At the GLLB-SC level, Cd$_4$SeTe$_3$ in #6 (ε$_{biax}$ = -1.5% in the (001) plane) shows a theoretical energy gap of 1.07 eV. At the r²SCAN level, In11Sn in P6/mmm shows an intensity reflection coefficient at 450 nm of 91 %, an intensity reflection coefficient at 550 nm of 91 %, an intensity reflection coefficient at 633 nm of 90 % and an intensity reflection coefficient at 650 nm of 90 %. At the HSE06+SOC level, holes in CoP2 in P21/c shows a Seebeck coefficient α for a doping density of 1e+18/cm³ at 900 K of 227 uV/K, a Seebeck coefficient α for a doping density of 1e+19/cm³ at 900 K of 454 uV/K, a Seebeck coefficient α for a doping density of 1e+20/cm³ at 900 K of 306 uV/K and a Seebeck coefficient α for a doping density of 1e+21/cm³ at 900 K of 137 uV/K. At the HSE level, AgZnGaSe$_3$ in #1 shows a bulk modulus B$_0$ of 57 GPa. At the r²SCAN level, HfZr$_3$Co$_8$ in #160 shows a DOS at E$_F$ with SOC of 0.57 per eV per atom and a cohesion energy calculated with SO coupling of 5.22 eV atom⁻¹. At the r²SCAN level, LaAuZn$_2$Al in #44 shows a smallest zinc–zinc separation d$_{min}$ of 2.55 angstrom, a minimum gold–aluminum bond distance d$_{min}$ of 2.59 angstrom, a minimum gold–zinc bond distance d$_{min}$ of 2.59 angstrom and a minimum lanthanum–zinc bond distance d$_{min}$ of 3.29 angstrom. According to HSE, YZr$_2$Rh$_2$Pt in #139 (remark: doubtful: the cell and its end members may not have kept one structure) has an energy relative to the composition-weighted average of YZr$_2$Rh$_3$ and YZr$_2$Pt$_3$ in their P4/mmm forms of -3.105 meV per atom. At the HSE level, La$_2$MoO$_5$ in #87 shows a theoretical minimum direct band gap of 1.64 eV. At the r²SCAN level, LiSc$_2$Mg$_8$ in #12 shows a magnetic moment per atom of 0.00 μB/atom. At the r²SCAN level, TlNbO(P2O7) in P21/c shows a 46 component of the elastic stiffness tensor in Voigt notation of 7.1 GPa. According to r²SCAN, TaPtSi in #189 has a 400–700 nm absorption cross section per volume of a sphere in water in the small-particle limit of 12 μm²/μm³ and a 700–1350 nm absorption cross section per volume of a sphere in water in the small-particle limit of 4.6 μm²/μm³. At the DFT-LDA level, the (001) surface of FePt$_2$ in #141 (thickness t = 11.5 Å) shows a DOS near E$_F$ (about ±0.2 eV) of 0.981 states/eV per atom and a largest local spin magnetic moment μ$_{spin}$ of 3.239 μ_B.